* Pd2AgGa [I4/mmm], pair: Ag Ga: a learned potential lowest two-atom swap energy from a machine-learned potential (MLIP-relaxed cells, no DFT relaxation) -0.25 eV, energy above the parent crystal of the most favorable other chemical ordering, from a machine-learning interatomic potential in cells optimized by it and not by DFT (smallest cells, or any if clearly below the parent) -45 meV/atom
* SrPdSi₃ [I4mm], pair: Pd Si: a learned potential lowest two-atom swap energy from a machine-learned potential (MLIP-relaxed cells, no DFT relaxation) 0.47 eV, energy above the parent crystal of the most favorable other chemical ordering, from a machine-learning interatomic potential in cells optimized by it and not by DFT (smallest cells, or any if clearly below the parent) 64 meV/atom